DFT results

- Mn_Al or Mn_Ga at the Al0.25Ga0.75N/GaN(0001) interface, 2.85×10¹⁴ per cm²: HSE06 segregation energy (from the interior of GaN) -0.01 eV, shift of the band offsets (Al0.25Ga0.75N less GaN) 0.11 eV
- NiGe(010)/Ge(001) contact with S dopant atoms on interfacial Ge sites, 1.55×10¹⁴ per cm²: r²SCAN (remark: the reference site may not be converged; an idealized interface; this method failed its lab check) segregation energy (from the interior of Ge) -1.86 eV, segregation energy (from the interior of NiGe) -0.69 eV, partition energy (inside NiGe less inside Ge) -1.17 eV
- Te substituting for Si at the C54-TiSi2(010)/Si(001) interface, 1.35×10¹⁴ per cm²: r²SCAN (remark: a nearly equal site gives another shift; the contact is strongly strained; an idealized interface; this method failed its lab check) segregation energy (from the interior of Si) -2.01 eV, segregation energy (from the interior of C54-TiSi2) -0.66 eV, partition energy (inside C54-TiSi2 less inside Si) -1.35 eV
- substitutional P on the Si site at the Ti(0001)/4H-SiC(0001) interface, 0.76×10¹⁴ per cm²: r²SCAN (remark: the reference site may not be converged; an idealized interface; this method failed its lab check on Si and Ge) segregation energy (from the interior of 4H-SiC) -1.45 eV
- interstitial F at the C49-TiSi2(010)/Si(001) interface, 1.69×10¹⁴ per cm²: r²SCAN (remark: another sort of site lies lower; the contact is strongly strained; a lone dopant may differ; an idealized interface; this method failed its lab check) segregation energy (from the interior of Si) -2.02 eV, segregation energy (from the interior of C49-TiSi2) -3.89 eV, partition energy (inside C49-TiSi2 less inside Si) 1.87 eV
- Si0.75Ge0.25/Si(110) heterojunction with Ga on an interfacial Ge or Si site, 0.6×10¹⁴ per cm²: r²SCAN (remark: the alloy is an ordered stand-in) segregation energy (from the interior of Si) -0.12 eV, segregation energy (from the interior of Si0.75Ge0.25) 0.01 eV
- NiGe(212)/Ge(001) interface with interstitial Cl, 0.78×10¹⁴ per cm²: r²SCAN (remark: another sort of site lies lower; the contact is strongly strained; an idealized interface; this method failed its lab check) segregation energy (from the interior of Ge) -1.98 eV, segregation energy (from the interior of NiGe) -3.08 eV
- Cl interstitial at the TiN(001)/Si(001) interface, 1.35×10¹⁴ per cm²: HSE06 (remark: the contact is strongly strained; a lone dopant may differ; an idealized interface; the same calculation in r2SCAN failed its lab check) segregation energy (from the interior of Si) -3.42 eV, segregation energy (from the interior of TiN) -10.29 eV, partition energy (inside TiN less inside Si) 6.87 eV
- N in place of Si at the interface of Ti5Si3(0001) on Si(111), 1.95×10¹⁴ per cm²: r²SCAN (remark: another sort of site lies lower; the contact is strongly strained; the reference site may not be converged; a lone dopant may differ; an idealized interface; this method failed its lab check) segregation energy (from the interior of Si) -4.18 eV, segregation energy (from the interior of Ti5Si3) -3.82 eV, partition energy (inside Ti5Si3 less inside Si) -0.36 eV
- H as an interstitial at the interface of Sc3Si5(11-20) on Si(001), 1.12×10¹⁴ per cm²: r²SCAN (remark: an idealized interface; this method failed its lab check) segregation energy (from the interior of Si) -1.64 eV, segregation energy (from the interior of Sc3Si5) -0.08 eV, partition energy (inside Sc3Si5 less inside Si) -1.56 eV, shift of the electron barrier (doped less clean) 0.00 eV
- F as an interstitial at the interface of Al0.25Ga0.75N on GaN(0001), 0.95×10¹⁴ per cm²: r²SCAN segregation energy (from the interior of GaN) -0.15 eV, segregation energy (from the interior of Al0.25Ga0.75N) -0.09 eV
- Se occupying the Si site at the SiO2/Si(110) boundary, abrupt model, 1.59×10¹⁴ per cm²: HSE06 (remark: another sort of site lies lower; an idealized interface; this method failed its lab check) segregation energy (from the interior of Si) -1.33 eV, potential step from the dopant (rise of SiO2's bands against Si's) 0.00 eV
- SiO2/Si(001):Cl_i, graded interface, 1.69×10¹⁴ per cm²: HSE06 (remark: another sort of site lies lower; a lone dopant may differ; an idealized interface; this method failed its lab check) segregation energy (from the interior of Si) -2.28 eV, potential step from the dopant (rise of SiO2's bands against Si's) -0.35 eV